Within DFT-r2SCAN, ScIn3Bi2O4 (space group Amm2) is found to have a unit cell volume (20 atoms) of 376.9 Å³. Within revTPSS, PbTe (space group P6_3/mmc, no. 194) is found to have a unit cell volume (Z = 2) of 138.7 Å³. type-II clathrate Na3Si17 was studied in optB88-vdW, where its cell volume (Z = 8) equals 3243 Å³. AgPF6 (space group Fm-3m, no. 225) was studied in r2SCAN+rVV10, where its volume of the unit cell equals 529.0 Å³ and its number of formula units Z equals 4. Within LAK, SrPdPt2O6 (space group Cmmm, no. 65) is found to have a volume of the conventional unit cell of 256.2 Å³ and a number of formula units Z of 2. Zr3TiN4O2 (space group Amm2, no. 38) was studied in r2SCAN+D3(BJ)-ATM, where its cell volume V (20 atoms) equals 335.4 Å³. Within EAM (force field), NiPtAl2 (space group Fm-3m, no. 225) is found to have a volume of the conventional unit cell (16 atoms) of 220.2 Å³. Within r2SCAN+U, CuMn2O6 (space group P-31m, no. 162) is found to have a unit cell volume of 84.24 Å³ and a number of formula units Z of 1. Cr2Ru2N (space group P4/mmm, no. 123) was studied in MACE-MPA-0 (machine-learned potential), where its conventional cell volume (5 atoms) equals 56.67 Å³. MgHgF4 (space group P4/mmm, no. 123) was studied in DFT-r2SCAN, where its volume of the unit cell equals 72.64 Å³ and its number of formula units Z equals 1. AgCu2AuSn2 (space group I4mm, no. 107) was studied in SevenNet-0 (machine-learned potential), where its cell volume V equals 226.2 Å³, its number of formula units Z equals 2 and its volume per atom equals 18.85 Å³. Within DFT-r2SCAN, CsTa2O5F (space group I-4m2, no. 119) is found to have a unit cell volume of 584.3 Å³ and a number of atoms in the cell of 36. Within r2SCAN+U, brownmillerite La2Co2O5 is found to have a volume of the conventional unit cell of 498.2 Å³, a number of atoms in the cell of 36 and a volume per atom of 13.84 Å³. Within r2SCAN+rVV10, CsLi(N3)2 (space group I-42d, no. 122) is found to have a volume of the unit cell (32 atoms) of 580.8 Å³. LaSc5SiSe3S2 (space group Cm) was studied in DFT-r2SCAN, where its unit cell volume (Z = 2) equals 505.5 Å³. MoW3Si8 (space group C2/m, no. 12) was studied in DFT-PBEsol, where its conventional cell volume equals 321.6 Å³ and its number of formula units Z equals 2. AgAl4Si (space group I4_1/amd, no. 141) was studied in SevenNet-0 (machine-learned potential), where its unit cell volume equals 441.3 Å³ and its number of formula units Z equals 4. Ni4In (space group P-6m2, no. 187) was studied in PET-OMat-S (machine-learned potential), where its unit cell volume (10 atoms) equals 131.2 Å³ and its volume per atom equals 13.12 Å³. Within DFT (LDA), Cu4AuSn (space group C2) is found to have a conventional cell volume (12 atoms) of 162.1 Å³. KNaGa2Ti4O12 (space group C2/c, no. 15) was studied in r2SCAN+rVV10, where its volume of the unit cell equals 1010 Å³ and its number of atoms in the cell equals 80. PdCuGa2 (space group P4/mmm, no. 123) was studied in DFT-r2SCAN, where its unit cell volume (Z = 1) equals 55.85 Å³. Within SevenNet-0 (machine-learned potential), CuHg2InSe4 (space group I-4, no. 82) is found to have a unit cell volume of 449.0 Å³, a number of formula units Z of 2 and a volume per atom of 28.07 Å³. PuRu3B2 (space group P6/mmm, no. 191) was studied in DFT-r2SCAN, where its unit cell volume (Z = 1) equals 78.37 Å³ and its volume per atom equals 13.06 Å³. Within r2SCAN+D3(BJ), yavapaiite-type BaZrP2O8 is found to have a cell volume V (Z = 2) of 354.7 Å³ and a volume per atom of 14.78 Å³. P4SiSe8 (space group F-43m, no. 216) was studied in DFT-r2SCAN, where its unit cell volume equals 1234 Å³ and its number of formula units Z equals 4. In4Te2Se3 (space group P-3m1, no. 164) was studied in rev-vdW-DF2, where its volume of the unit cell (Z = 1) equals 249.1 Å³ and its volume per atom equals 27.68 Å³. Within DFT-r2SCAN, Sr2InSi (space group Amm2, no. 38) is found to have a cell volume V of 256.5 Å³, a number of atoms in the cell of 8 and a volume per atom of 32.06 Å³. Tl12Ti5O16 (space group I23, no. 197) was studied in DFT-r2SCAN, where its conventional cell volume (66 atoms) equals 1571 Å³. Within vdW-DF-cx, BiAs2Te3 (space group P-3m1) is found to have a cell volume (Z = 2) of 347.5 Å³ and a volume per atom of 28.96 Å³. BiAlTe3 (space group P2_1/m, no. 11) was studied in DFT-PBEsol, where its unit cell volume equals 362.1 Å³ and its number of atoms in the cell equals 10. Within r2SCAN+SOC, PtAl4Ga (space group P4/mmm, no. 123) is found to have a unit cell volume of 105.6 Å³ and a number of formula units Z of 1. AgSnCrSe3 (space group Cmcm, no. 63) was studied in PET-OMat-S (machine-learned potential), where its cell volume equals 584.1 Å³ and its number of formula units Z equals 4.